Computed values

r2SCAN gives CaCTeO5 [Pbca] (temp. 300 K) a phonon frequency below which 50% of the heat is carried of 45 cm⁻¹ and a phonon frequency below which 90% of the heat is carried of 147 cm⁻¹. r2SCAN gives SrZnAsO [P-3m1] (temp. 300 K) a phonon frequency below which 50% of the heat is carried of 50 cm⁻¹ and a phonon frequency below which 90% of the heat is carried of 134 cm⁻¹.